Computed values

| formula | space group | theory | result |
|---|---|---|---|
| ScAgPo2 | P-3m1, #164 | r2SCAN+rVV10 | phonon entropy at 50 K 43.6 J/(mol K); phonon entropy at 100 K 94.4 J/(mol K); phonon entropy at 200 K 157.2 J/(mol K); phonon entropy at 298 K 196.0 J/(mol K); phonon entropy at 600 K 264.8 J/(mol K); phonon entropy at 1000 K 315.6 J/(mol K) |
| Ba2IrPdO6 (barium iridium palladium oxide) | Fm-3m, #225 | PBEsol+DMFT | electronic specific heat coefficient 51.29 mJ/(mol K²) |